At the DFT (r2SCAN) level, rhombohedral Al3MgCa2 [R-3m, #166] shows a field gradient Vzz (Ca) of 0.82 ×10²¹ V/m², a field gradient's asymmetry (Ca) of 0.00, a quadrupole coupling size (Ca) of 0.804 MHz, a highest NQR line (Ca) of 0.172 MHz, a field gradient Vzz (Mg) of -0.18 ×10²¹ V/m² and a field gradient's asymmetry (Mg) of 0.00. At the r2SCAN+rVV10 level, orthorhombic ReCs2O3Cl3 [Pnma, #62] shows a calculated band gap of 2.66 eV.